Within r²SCAN, Mg<sub>6</sub>AuZn<sub>2</sub> [P-3m1, No. 164] is found to have a free-carrier plasma energy without interband screening of 6.70 eV, a minimum Drude plasma frequency over polarization directions of 6.02 eV, a first (lowest) plasmon energy of 11.35 eV, a Q<sub>LSP</sub> (−ε′/ε″) at 633 nm of 2.0, an absorptance averaged over the solar spectrum in the opaque limit of 15 % and a luminous transmittance of a 10 nm thick film of 20 %.

Within r²SCAN, Nb<sub>2</sub>PtBe<sub>2</sub> [P4/mbm, No. 127] is found to have a free-carrier plasma energy without interband screening of 3.00 eV, a minimum Drude plasma frequency over polarization directions of 2.63 eV, a first (lowest) plasmon energy of 6.61 eV, an absorptance averaged over the solar spectrum in the opaque limit of 43 %, a luminous transmittance of a 10 nm thick film of 17 % and a width of the photon-energy range with hyperbolic dispersion of 0.00 eV.

Within r²SCAN+rVV10, Ba<sub>6</sub>NiPt<sub>2</sub> [C2/m, No. 12] is found to have a free-carrier plasma energy without interband screening of 2.53 eV, a first (lowest) plasmon energy of 6.64 eV, a Q<sub>LSP</sub> (−ε′/ε″) at 633 nm of 0.16, an absorptance averaged over the solar spectrum in the opaque limit of 53 %, a luminous transmittance of a 10 nm thick film of 46 % and a width of the photon-energy range with hyperbolic dispersion of 0.00 eV.

Fe<sub>3</sub>Ni<sub>3</sub>Rh<sub>2</sub> [Pmmm, No. 47] was studied in r²SCAN, where its free-carrier plasma energy without interband screening equals 5.69 eV, its minimum Drude plasma frequency over polarization directions equals 5.56 eV, its Q<sub>LSP</sub> (−ε′/ε″) at 633 nm equals 0.14, its absorptance averaged over the solar spectrum in the opaque limit equals 34 %, its luminous transmittance of a 10 nm thick film equals 14 % and its width of the photon-energy range with hyperbolic dispersion equals 0.00 eV.

Within r²SCAN+rVV10, Pt<sub>3</sub>RhTe<sub>8</sub> [C2/m, No. 12] is found to have a free-carrier plasma energy without interband screening of 3.63 eV, a minimum Drude plasma frequency over polarization directions of 2.97 eV, a first (lowest) plasmon energy of 19.05 eV, a Q<sub>LSP</sub> (−ε′/ε″) at 633 nm of 0.01, an absorptance averaged over the solar spectrum in the opaque limit of 41 % and a luminous transmittance of a 10 nm thick film of 17 %.

Within r²SCAN+U, cubic quadruple perovskite SrMn<sub>7</sub>O<sub>12</sub> is found to have a free-carrier plasma energy without interband screening of 2.81 eV, an absorptance averaged over the solar spectrum in the opaque limit of 71 %, a luminous transmittance of a 10 nm thick film of 73 % and a mean interband ε″ (800–2500 nm) of 6.3.

Within r²SCAN, MgAu<sub>2</sub>Al<sub>3</sub> [Pmc2<sub>1</sub>, No. 26] is found to have a free-carrier plasma energy without interband screening of 5.77 eV, a minimum Drude plasma frequency over polarization directions of 3.25 eV, a first (lowest) plasmon energy of 16.48 eV, a Q<sub>LSP</sub> (−ε′/ε″) at 633 nm of 0.39, an absorptance averaged over the solar spectrum in the opaque limit of 29 % and a luminous transmittance of a 10 nm thick film of 20 %.

LaYGa<sub>6</sub> [P4/mmm, No. 123] was studied in r²SCAN, where its free-carrier plasma energy without interband screening equals 6.23 eV, its first (lowest) plasmon energy equals 13.77 eV, its Q<sub>LSP</sub> (−ε′/ε″) at 633 nm equals 0.55, its absorptance averaged over the solar spectrum in the opaque limit equals 27 %, its luminous transmittance of a 10 nm thick film equals 14 % and its width of the photon-energy range with hyperbolic dispersion equals 0.00 eV.

Within r²SCAN, ordered Mg<sub>0.5</sub>Zn<sub>0.5</sub>Zr<sub>3</sub> [Pm-3, No. 200] is found to have a free-carrier plasma energy without interband screening of 3.32 eV, a first (lowest) plasmon energy of 15.64 eV, a Q<sub>LSP</sub> (−ε′/ε″) at 633 nm of 0.53, an absorptance averaged over the solar spectrum in the opaque limit of 32 %, a luminous transmittance of a 10 nm thick film of 20 % and a mean interband ε″ (800–2500 nm) of 59.

YMg<sub>2</sub>ZnSn<sub>2</sub> [Pmc2<sub>1</sub>, No. 26] was studied in r²SCAN, where its free-carrier plasma energy without interband screening equals 3.21 eV, its minimum Drude plasma frequency over polarization directions equals 2.62 eV, its first (lowest) plasmon energy equals 13.20 eV, its absorptance averaged over the solar spectrum in the opaque limit equals 42 %, its luminous transmittance of a 10 nm thick film equals 15 % and its width of the photon-energy range with hyperbolic dispersion equals 0.00 eV.

C15 CaPt<sub>2</sub> was studied in r²SCAN, where its free-carrier plasma energy without interband screening equals 4.89 eV, its Q<sub>LSP</sub> (−ε′/ε″) at 633 nm equals 0.39, its absorptance averaged over the solar spectrum in the opaque limit equals 37 %, its luminous transmittance of a 10 nm thick film equals 28 % and its mean interband ε″ (800–2500 nm) equals 32.

Within r²SCAN, Ag<sub>4</sub>Zn<sub>2</sub>Al [Cmmm, No. 65] is found to have a free-carrier plasma energy without interband screening of 6.82 eV, a minimum Drude plasma frequency over polarization directions of 6.32 eV, a first (lowest) plasmon energy of 9.42 eV, a Q<sub>LSP</sub> (−ε′/ε″) at 633 nm of 0.64, an absorptance averaged over the solar spectrum in the opaque limit of 25 % and a luminous transmittance of a 10 nm thick film of 25 %.

Within r²SCAN, Mg<sub>5</sub>Pd<sub>6</sub>Sn [Cmmm, No. 65] is found to have a free-carrier plasma energy without interband screening of 6.27 eV, a minimum Drude plasma frequency over polarization directions of 5.47 eV, a first (lowest) plasmon energy of 12.16 eV, a Q<sub>LSP</sub> (−ε′/ε″) at 633 nm of 1.4, an absorptance averaged over the solar spectrum in the opaque limit of 27 % and a luminous transmittance of a 10 nm thick film of 50 %.

Within r²SCAN, HfZrIn2 [P4/mmm] is found to have a free-carrier plasma energy without interband screening of 5.00 eV, a minimum Drude plasma frequency over polarization directions of 4.20 eV, a first (lowest) plasmon energy of 14.20 eV, an absorptance averaged over the solar spectrum in the opaque limit of 47 %, a luminous transmittance of a 10 nm thick film of 28 % and a width of the photon-energy range with hyperbolic dispersion of 0.00 eV.

Ba₄TeSeI₂ [No. 10] was studied in r²SCAN+rVV10, where its free-carrier plasma energy without interband screening equals 3.15 eV, its minimum Drude plasma frequency over polarization directions equals 3.08 eV, its first (lowest) plasmon energy equals 1.77 eV, its width of the transparency window above the plasmon equals 1.84 eV, its absorptance averaged over the solar spectrum in the opaque limit equals 59 % and its luminous transmittance of a 10 nm thick film equals 93 %.

Pt<sub>3</sub>AuSn<sub>6</sub> [R-3m, No. 166] was studied in r²SCAN, where its free-carrier plasma energy without interband screening equals 4.99 eV, its minimum Drude plasma frequency over polarization directions equals 3.63 eV, its first (lowest) plasmon energy equals 13.79 eV, its Q<sub>LSP</sub> (−ε′/ε″) at 633 nm equals 0.08, its absorptance averaged over the solar spectrum in the opaque limit equals 35 % and its luminous transmittance of a 10 nm thick film equals 18 %.

Within r²SCAN, LaRhAs2 [Cmcm] is found to have a free-carrier plasma energy without interband screening of 4.00 eV, a minimum Drude plasma frequency over polarization directions of 2.37 eV, a first (lowest) plasmon energy of 15.42 eV, an absorptance averaged over the solar spectrum in the opaque limit of 47 %, a luminous transmittance of a 10 nm thick film of 29 % and a width of the photon-energy range with hyperbolic dispersion of 0.00 eV.

Within r²SCAN, SrAgAuZn<sub>2</sub> [Imm2, No. 44] is found to have a free-carrier plasma energy without interband screening of 5.61 eV, a minimum Drude plasma frequency over polarization directions of 5.23 eV, a first (lowest) plasmon energy of 8.70 eV, a Q<sub>LSP</sub> (−ε′/ε″) at 633 nm of 1.6, an absorptance averaged over the solar spectrum in the opaque limit of 24 % and a luminous transmittance of a 10 nm thick film of 36 %.

Within r²SCAN, Cu<sub>2</sub>ZnMnS<sub>4</sub> [I-42m, No. 121] is found to have a free-carrier plasma energy without interband screening of 2.50 eV, a minimum Drude plasma frequency over polarization directions of 2.42 eV, a first (lowest) plasmon energy of 1.71 eV, a width of the transparency window above the plasmon of 0.67 eV, an absorptance averaged over the solar spectrum in the opaque limit of 58 % and a luminous transmittance of a 10 nm thick film of 88 %.

Within r²SCAN, Ca<sub>2</sub>FePdN [P4/mmm, No. 123] is found to have a free-carrier plasma energy without interband screening of 1.87 eV, a minimum Drude plasma frequency over polarization directions of 1.67 eV, a first (lowest) plasmon energy of 9.69 eV, a Q<sub>LSP</sub> (−ε′/ε″) at 633 nm of 0.04, an absorptance averaged over the solar spectrum in the opaque limit of 48 % and a luminous transmittance of a 10 nm thick film of 29 %.

Within r²SCAN, NiIr [P4/mmm, No. 123] is found to have a free-carrier plasma energy without interband screening of 6.08 eV, a minimum Drude plasma frequency over polarization directions of 4.85 eV, a first (lowest) plasmon energy of 23.50 eV, a Q<sub>LSP</sub> (−ε′/ε″) at 633 nm of 0.94, an absorptance averaged over the solar spectrum in the opaque limit of 21 % and a luminous transmittance of a 10 nm thick film of 13 %.

V<sub>5</sub>WMo<sub>2</sub> [Pbam, No. 55] was studied in r²SCAN, where its free-carrier plasma energy without interband screening equals 4.12 eV, its minimum Drude plasma frequency over polarization directions equals 3.90 eV, its first (lowest) plasmon energy equals 11.86 eV, its Q<sub>LSP</sub> (−ε′/ε″) at 633 nm equals 0.13, its absorptance averaged over the solar spectrum in the opaque limit equals 34 % and its luminous transmittance of a 10 nm thick film equals 14 %.

Sc<sub>8</sub>C<sub>3</sub>OS<sub>3</sub> [R-3m, No. 166] was studied in r²SCAN, where its free-carrier plasma energy without interband screening equals 2.72 eV, its minimum Drude plasma frequency over polarization directions equals 2.32 eV, its first (lowest) plasmon energy equals 18.26 eV, its absorptance averaged over the solar spectrum in the opaque limit equals 63 %, its luminous transmittance of a 10 nm thick film equals 45 % and its width of the photon-energy range with hyperbolic dispersion equals 0.00 eV.

YMgNi<sub>2</sub>Ge<sub>2</sub> [P-3m1, No. 164] was studied in r²SCAN, where its free-carrier plasma energy without interband screening equals 5.21 eV, its minimum Drude plasma frequency over polarization directions equals 3.98 eV, its first (lowest) plasmon energy equals 16.25 eV, its Q<sub>LSP</sub> (−ε′/ε″) at 633 nm equals 0.14, its absorptance averaged over the solar spectrum in the opaque limit equals 45 % and its luminous transmittance of a 10 nm thick film equals 41 %.

ordered Sn<sub>3</sub>AsTe<sub>0.5</sub>Se<sub>1.5</sub> [C2/m, No. 12] was studied in r²SCAN+rVV10, where its free-carrier plasma energy without interband screening equals 4.30 eV, its minimum Drude plasma frequency over polarization directions equals 3.83 eV, its first (lowest) plasmon energy equals 0.93 eV, its width of the transparency window above the plasmon equals 0.00 eV, its Q<sub>LSP</sub> (−ε′/ε″) at 633 nm equals 0.12 and its absorptance averaged over the solar spectrum in the opaque limit equals 36 %.

TiPt<sub>2</sub>Zn [Pmmn, No. 59] was studied in r²SCAN, where its free-carrier plasma energy without interband screening equals 4.21 eV, its minimum Drude plasma frequency over polarization directions equals 3.16 eV, its first (lowest) plasmon energy equals 12.46 eV, its absorptance averaged over the solar spectrum in the opaque limit equals 43 %, its luminous transmittance of a 10 nm thick film equals 20 % and its width of the photon-energy range with hyperbolic dispersion equals 0.00 eV.

Mg<sub>2</sub>ZrRh<sub>4</sub>Ga [P4/mmm, No. 123] was studied in r²SCAN, where its free-carrier plasma energy without interband screening equals 4.07 eV, its minimum Drude plasma frequency over polarization directions equals 3.97 eV, its first (lowest) plasmon energy equals 16.12 eV, its absorptance averaged over the solar spectrum in the opaque limit equals 45 %, its luminous transmittance of a 10 nm thick film equals 23 % and its width of the photon-energy range with hyperbolic dispersion equals 0.00 eV.

Within r²SCAN, ZrCu<sub>4</sub>ZnAl<sub>2</sub> [R-3m, No. 166] is found to have a free-carrier plasma energy without interband screening of 5.11 eV, a minimum Drude plasma frequency over polarization directions of 4.91 eV, a first (lowest) plasmon energy of 15.07 eV, a Q<sub>LSP</sub> (−ε′/ε″) at 633 nm of 0.19, an absorptance averaged over the solar spectrum in the opaque limit of 39 % and a luminous transmittance of a 10 nm thick film of 26 %.

Within r²SCAN, Mg<sub>2</sub>Ni<sub>12</sub>P<sub>7</sub> [P-6, No. 174] is found to have a free-carrier plasma energy without interband screening of 2.78 eV, a minimum Drude plasma frequency over polarization directions of 2.39 eV, a first (lowest) plasmon energy of 19.98 eV, a Q<sub>LSP</sub> (−ε′/ε″) at 633 nm of 0.15, an absorptance averaged over the solar spectrum in the opaque limit of 43 % and a luminous transmittance of a 10 nm thick film of 32 %.

Within r²SCAN, CrB-type NbB [Cmcm, No. 63] is found to have a free-carrier plasma energy without interband screening of 4.88 eV, a minimum Drude plasma frequency over polarization directions of 4.19 eV, a first (lowest) plasmon energy of 22.05 eV, a Q<sub>LSP</sub> (−ε′/ε″) at 633 nm of 0.02, an absorptance averaged over the solar spectrum in the opaque limit of 43 % and a luminous transmittance of a 10 nm thick film of 25 %.

ZrIn<sub>5</sub> [P4/mmm, No. 123] was studied in r²SCAN, where its free-carrier plasma energy without interband screening equals 5.37 eV, its minimum Drude plasma frequency over polarization directions equals 4.74 eV, its first (lowest) plasmon energy equals 12.13 eV, its Q<sub>LSP</sub> (−ε′/ε″) at 633 nm equals 0.52, its absorptance averaged over the solar spectrum in the opaque limit equals 24 % and its luminous transmittance of a 10 nm thick film equals 9 %.

YCo<sub>2</sub>BP [I4mm, No. 107] was studied in r²SCAN, where its free-carrier plasma energy without interband screening equals 4.02 eV, its minimum Drude plasma frequency over polarization directions equals 3.29 eV, its first (lowest) plasmon energy equals 17.93 eV, its absorptance averaged over the solar spectrum in the opaque limit equals 47 %, its luminous transmittance of a 10 nm thick film equals 28 % and its width of the photon-energy range with hyperbolic dispersion equals 0.00 eV.